Calculated properties

We ran r2SCAN on Mg3Ni (space group Pnma, #62) and found that its L* value is 88, its redness (a*) is -2, its b* (CIELAB color) is -1 and its chroma in the CIE L*a*b* colour space is 2.
We ran r2SCAN on MnCoAl2 (space group P4/mmm, #123) and found that its L* value is 76, its redness (a*) is -1, its b* (CIELAB color) is 3 and its chroma in the CIE L*a*b* colour space is 3.
We ran r2SCAN on Sc2RuAl (space group Fm-3m) and found that its L* value is 74, its redness (a*) is -5, its b* (CIELAB color) is 2 and its chroma in the CIE L*a*b* colour space is 6.
We ran r2SCAN on La2IrZn16 (space group R3m) and found that its L* value is 83, its redness (a*) is -1, its b* (CIELAB color) is 1 and its chroma in the CIE L*a*b* colour space is 2.
We ran r2SCAN on Ca2Ni2Sn (space group Immm, #71) and found that its L* value is 77, its redness (a*) is 2, its b* (CIELAB color) is 4 and its chroma in the CIE L*a*b* colour space is 5.
When PtCu5Au4 (space group P4/mmm) is calculated with r2SCAN, the L* value is 83, the redness (a*) is -1, the b* (CIELAB color) is 7 and the chroma in the CIE L*a*b* colour space is 7.
We ran r2SCAN on SrMg9Ga3 (space group C2/m) and found that its L* value is 90, its redness (a*) is 0.00, its b* (CIELAB color) is 0.00 and its chroma in the CIE L*a*b* colour space is 0.00.
When Co2AsTe (space group P-6m2) is calculated with r2SCAN, the L* value is 80, the redness (a*) is -3, the b* (CIELAB color) is 13 and the chroma in the CIE L*a*b* colour space is 13.
When Sc6Cu7Zn16 (space group Fm-3m, #225) is calculated with r2SCAN, the L* value is 81, the redness (a*) is -1, the b* (CIELAB color) is 8 and the chroma in the CIE L*a*b* colour space is 8.
When Ba2YRhO6 (space group Fm-3m, #225) is calculated with r2SCAN, the L* value is 44, the redness (a*) is 26, the b* (CIELAB color) is 9 and the chroma in the CIE L*a*b* colour space is 28.
We ran r2SCAN on YAuPb (space group F-43m) and found that its L* value is 80, its redness (a*) is -1, its b* (CIELAB color) is 4 and its chroma in the CIE L*a*b* colour space is 4.
When NiPdCu2 (space group P4/mmm) is calculated with r2SCAN, the L* value is 84, the redness (a*) is 0.00, the b* (CIELAB color) is 5 and the chroma in the CIE L*a*b* colour space is 5.
When Y4Pt3Ga16 (space group P4/mmm, #123) is calculated with r2SCAN, the L* value is 82, the redness (a*) is 1, the b* (CIELAB color) is 1 and the chroma in the CIE L*a*b* colour space is 1.
When BaPdTlPb (space group Cmc21) is calculated with r2SCAN, the L* value is 76, the redness (a*) is -2, the b* (CIELAB color) is -1 and the chroma in the CIE L*a*b* colour space is 2.
We ran r2SCAN on Ti2NiB2 (space group P4/mbm, #127) and found that its L* value is 77, its redness (a*) is -3, its b* (CIELAB color) is -1 and its chroma in the CIE L*a*b* colour space is 4.
When ScZr4 (space group I4/m, #87) is calculated with r2SCAN, the L* value is 78, the redness (a*) is 2, the b* (CIELAB color) is 2 and the chroma in the CIE L*a*b* colour space is 3.
We ran r2SCAN on Y2Ag5Zn5 (space group Pmmm, #47) and found that its L* value is 82, its redness (a*) is 1, its b* (CIELAB color) is 20 and its chroma in the CIE L*a*b* colour space is 20.
We ran r2SCAN on Mg14GaSi (space group Amm2, #38) and found that its L* value is 94, its redness (a*) is 0.00, its b* (CIELAB color) is 0.00 and its chroma in the CIE L*a*b* colour space is 0.00.
When La3FeSb (space group Pm-3m, #221) is calculated with r2SCAN+rVV10, the L* value is 75, the redness (a*) is -1, the b* (CIELAB color) is 2 and the chroma in the CIE L*a*b* colour space is 2.
When Pd12ZnBi3 (space group P4/mmm, #123) is calculated with r2SCAN, the L* value is 85, the redness (a*) is -1, the b* (CIELAB color) is 1 and the chroma in the CIE L*a*b* colour space is 2.
When CaIrInSn (space group C2/m, #12) is calculated with r2SCAN, the L* value is 74, the redness (a*) is 1, the b* (CIELAB color) is 3 and the chroma in the CIE L*a*b* colour space is 3.
We ran r2SCAN on TiTa6Rh (space group Amm2) and found that its L* value is 81, its redness (a*) is 0.00, its b* (CIELAB color) is 5 and its chroma in the CIE L*a*b* colour space is 5.
We ran r2SCAN on Co2AuS4 (space group Fd-3m, #227) and found that its L* value is 74, its redness (a*) is -3, its b* (CIELAB color) is 5 and its chroma in the CIE L*a*b* colour space is 5.
When ZrCuAgIn (space group F-43m, #216) is calculated with r2SCAN, the L* value is 71, the redness (a*) is 4, the b* (CIELAB color) is -2 and the chroma in the CIE L*a*b* colour space is 5.